DFT results

Mo$_{2}$Mn$_{4}$Al$_{3}$C$_{3}$ (Cmcm, orthorhombic), j: 0.72, double counting: fixed, bands: r2scan, kelvin: 600 by r2SCAN+DMFT at 600 K with J = 0.72 eV and a fixed double counting -> magnetic ions' share of the states at the poorer edge of the gap by DMFT, taken as 0 if there is no gap or a wide band sets it 0.00 %
Sr$_{7}$Ni$_{2}$Pd$_{15}$ (P-3m1, trigonal), double counting: following, bands: r2scan, kelvin: 600 by r2SCAN+DMFT at 600 K -> magnetic ions' share of the states at the poorer edge of the gap by DMFT, taken as 0 if there is no gap or a wide band sets it 0.00 %
FeB-type titanium monosilicide by PBEsol+DMFT at 600 K with a fixed double counting -> magnetic ions' share of the states at the poorer edge of the gap by DMFT, taken as 0 if there is no gap or a wide band sets it 0.00 %
CoPdSn (P4/nmm, tetragonal), double counting: fixed, bands: pbesol, kelvin: 600 by PBEsol+DMFT at 600 K with a fixed double counting -> magnetic ions' share of the states at the poorer edge of the gap by DMFT, taken as 0 if there is no gap or a wide band sets it 0.00 %
ScZrFe$_{4}$ (F-43m, cubic), double counting: fixed, bands: r2scan, kelvin: 600 by r2SCAN+DMFT at 600 K with a fixed double counting -> magnetic ions' share of the states at the poorer edge of the gap by DMFT, taken as 0 if there is no gap or a wide band sets it 0.00 %
Mn$_{3}$SnC (Pm-3m, cubic) by PBEsol+DMFT at 600 K with a fixed double counting -> magnetic ions' share of the states at the poorer edge of the gap by DMFT, taken as 0 if there is no gap or a wide band sets it 0.00 %, mean lasting moment of the Mn atoms by DMFT 2.70 μB
V8GaC4 (C2/m) by PBEsol+DMFT at 600 K with a fixed double counting -> magnetic ions' share of the states at the poorer edge of the gap by DMFT, taken as 0 if there is no gap or a wide band sets it 0.00 %
Rb$_{3}$FeO$_{3}$ (C2/m, monoclinic), double counting: following, kelvin: 600 by PBEsol+DMFT at 600 K -> magnetic ions' share of the states at the poorer edge of the gap by DMFT, taken as 0 if there is no gap or a wide band sets it 0.00 %
Sc2TiN3 (I4/mmm) by PBEsol+DMFT at 600 K -> magnetic ions' share of the states at the poorer edge of the gap by DMFT, taken as 0 if there is no gap or a wide band sets it 0.00 %
1T-VS2 (P-3m1), double counting: fixed, kelvin: 600 by PBEsol+DMFT at 600 K with a fixed double counting -> magnetic ions' share of the states at the poorer edge of the gap by DMFT, taken as 0 if there is no gap or a wide band sets it 0.00 %
ScZr$_{2}$NbFe$_{8}$ (R3m, rhombohedral) by r2SCAN+DMFT at 600 K with a fixed double counting -> magnetic ions' share of the states at the poorer edge of the gap by DMFT, taken as 0 if there is no gap or a wide band sets it 0.00 %
Cs$_{2}$Mn$_{3}$S$_{4}$ (Ibam, orthorhombic) by r2SCAN+DMFT at 600 K -> magnetic ions' share of the states at the poorer edge of the gap by DMFT, taken as 0 if there is no gap or a wide band sets it 42 %
Ba$_{4}$Ta$_{4}$O$_{11}$ (P4/mmm, tetragonal) by r2SCAN+DMFT at 600 K -> magnetic ions' share of the states at the poorer edge of the gap by DMFT, taken as 0 if there is no gap or a wide band sets it 0.00 %
CrFeP (Pnma, orthorhombic) by PBEsol+DMFT at 600 K with a fixed double counting -> magnetic ions' share of the states at the poorer edge of the gap by DMFT, taken as 0 if there is no gap or a wide band sets it 0.00 %
Ni4AlGe3 (R3), u: 5.9, double counting: fixed, bands: pbesol, kelvin: 600 by PBEsol+DMFT at 600 K with U = 5.9 eV and a fixed double counting -> magnetic ions' share of the states at the poorer edge of the gap by DMFT, taken as 0 if there is no gap or a wide band sets it 0.00 %
Fe$_{5}$Si$_{3}$ (P4/mmm, tetragonal), double counting: fixed, bands: pbesol, kelvin: 600 by PBEsol+DMFT at 600 K with a fixed double counting -> magnetic ions' share of the states at the poorer edge of the gap by DMFT, taken as 0 if there is no gap or a wide band sets it 0.00 %
Fe$_{6}$CoAl (P4/mmm, tetragonal) by r2SCAN+DMFT at 600 K with a fixed double counting -> magnetic ions' share of the states at the poorer edge of the gap by DMFT, taken as 0 if there is no gap or a wide band sets it 0.00 %, mean lasting moment of the Fe atoms by DMFT 1.58 μB
double perovskite Ba$_{2}$MnMoO$_{6}$ (Fm-3m, cubic), double counting: following, kelvin: 600 by PBEsol+DMFT at 600 K -> magnetic ions' share of the states at the poorer edge of the gap by DMFT, taken as 0 if there is no gap or a wide band sets it 0.00 %
Sr$_{3}$CoNbO$_{7}$ (Aea2, orthorhombic) by PBEsol+DMFT at 600 K -> magnetic ions' share of the states at the poorer edge of the gap by DMFT, taken as 0 if there is no gap or a wide band sets it 0.00 %
NiHf(BO$_{3}$)$_{2}$ (R-3, rhombohedral), double counting: following, bands: pbesol, kelvin: 600 by PBEsol+DMFT at 600 K -> magnetic ions' share of the states at the poorer edge of the gap by DMFT, taken as 0 if there is no gap or a wide band sets it 6 %
Fe$_{4}$Pd (I4/mmm, tetragonal), double counting: fixed, bands: pbesol, kelvin: 600 by PBEsol+DMFT at 600 K with a fixed double counting -> magnetic ions' share of the states at the poorer edge of the gap by DMFT, taken as 0 if there is no gap or a wide band sets it 0.00 %, mean lasting moment of the Fe atoms by DMFT 2.20 μB
CoRu$_{3}$ (P-6m2, hexagonal) by PBEsol+DMFT at 600 K with a fixed double counting -> magnetic ions' share of the states at the poorer edge of the gap by DMFT, taken as 0 if there is no gap or a wide band sets it 0.00 %